{"compound": "monoclinic RhRuV2", "space_group": "C2/m, monoclinic", "method": "r2SCAN meta-GGA", "electric field gradient Vzz at V [×10²¹ V/m²]": -0.61, "asymmetry parameter of the electric field gradient at V": 0.63, "size of the V NMR quadrupolar coupling CQ [MHz]": 0.769, "highest ν_NQR(V) [MHz]": 0.158, "electric field gradient Vzz at Ru [×10²¹ V/m²]": -1.71, "asymmetry parameter of the electric field gradient at Ru": 0.17}